Q: What does r²SCAN give for V<sub>4</sub>NiAuC<sub>2</sub> (space group P-6m2)?
A: The total spin moment per formula unit is 0.21 μB.

Task: estimate the r2SCAN+rVV10 result for 12R-PbI<sub>2</sub>.
Answer: total magnetic moment per formula unit 0.00 μB

Q: What does r²SCAN give for Pu2C3-type La<sub>2</sub>C<sub>3</sub>?
A: The net moment is 0.00 μB/formula unit.

Q: What does HSE give for Li<sub>9</sub>MnF<sub>10</sub> (space group Cmmm)?
A: The net moment per formula unit is 0.00 μB.

Q: What does optB86b-vdW give for CoCd2O3 (space group Cc) (remark: not the ground state)?
A: The magnetic moment per formula unit is 3.09 μB.

Task: estimate the r2SCAN+U result for Li<sub>8</sub>Mn<sub>4</sub>O<sub>11</sub> (space group P1).
Answer: magnetic moment 0.00 μB per formula unit

Task: estimate the r2SCAN+rVV10 result for Zr<sub>2</sub>TeO<sub>6</sub> (space group C2/c).
Answer: magnetic moment 0.00 μB/formula unit

Task: estimate the r²SCAN result for Ni<sub>2</sub>CuAl<sub>3</sub> (space group Cmmm).
Answer: total spin moment per formula unit 0.00 μB